Computed values

Be6OsFe8Si9 (No. 65) / HSE06 with spin-orbit coupling / HSE06 band gap including spin–orbit coupling: 0.39 eV / E_inv (HSE06, negative for inverted bands): 0.76 eV